Calculated properties

| crystal | symmetry | theory | result |
|---|---|---|---|
| K2AgAuTe2 | P-6m2 | MACE-MPA-0 (machine-learned potential) | unit-cell volume (Z = 1) 200.5 Å³ |
| hexagonal Gd<sub>2</sub>O<sub>3</sub> | P6<sub>3</sub>mc | r²SCAN+rVV10 | unit-cell volume 282.2 Å³; number of atoms in the cell 20; volume per atom 14.11 Å³ |
| tetragonal CsNaCaSiO<sub>4</sub> | I-4 | DFT-r2SCAN | unit-cell volume 259.2 Å³; number of formula units Z 2 |
| monoclinic Sc<sub>5</sub>GeSeS<sub>4</sub> | C2/m | DFT-PBEsol | unit-cell volume (Z = 2) 428.8 Å³ |
| rhombohedral CdZn<sub>3</sub>Te<sub>4</sub> | R3m | DFT-r2SCAN | unit-cell volume (hexagonal axes) 724.1 Å³; number of formula units Z 3 |
| tetragonal BaLa<sub>2</sub>ZnSe<sub>5</sub> | I4/mcm | DFT-HSE06 | unit-cell volume 985.8 Å³; number of formula units Z 4 |
| rhombohedral KTlBr<sub>2</sub> | R-3m | SevenNet-0 (machine-learned potential) | unit-cell volume (hexagonal axes, Z = 3) 459.7 Å³; volume per atom 38.31 Å³ |
| Ti<sub>2</sub>SiC MAX phase | - | DFT-r2SCAN | unit-cell volume (Z = 2) 102.9 Å³; volume per atom 12.86 Å³ |
| monoclinic Sn<sub>3</sub>O<sub>4</sub> | P2<sub>1</sub>/c | rev-vdW-DF2 | unit-cell volume (14 atoms) 235.1 Å³; volume per atom 16.79 Å³ |
| tetragonal HfPt<sub>2</sub>Ni | I4/mmm | DFT-PBEsol | unit-cell volume (Z = 2) 119.2 Å³ |
| RePN4 | I-4 | DFT-r2SCAN | unit-cell volume (12 atoms) 228.2 Å³ |
| cubic LiNbRhTl | F-43m | DFT-r2SCAN | unit-cell volume 256.8 Å³; number of formula units Z 4; volume per atom 16.05 Å³ |
| Pt3Zn | Cmmm | DFT-r2SCAN | unit-cell volume (8 atoms) 118.4 Å³ |
| rhombohedral GaAlN<sub>2</sub> | R-3m | PET-OMAD-S (machine-learned potential) | unit-cell volume (hexagonal axes) 212.4 Å³; number of atoms in the cell 24 |
| CsAsH | C2/m | DFT-HSE06 | unit-cell volume (12 atoms) 366.5 Å³; volume per atom 30.54 Å³ |
| monoclinic Cd<sub>3</sub>SnPb<sub>2</sub>As<sub>3</sub>Sb<sub>3</sub> | Cm | DFT-r2SCAN | unit-cell volume (Z = 2) 781.0 Å³ |